First-principles data

We ran r2SCAN+U on tetragonal Co₂Fr₃F₇ (I4/mmm) and found that its E above hull is 33 meV per atom, its ρ_calc is 6.99 g/cc and its spin-orbit-corrected formation energy per atom is -2.625 eV per atom.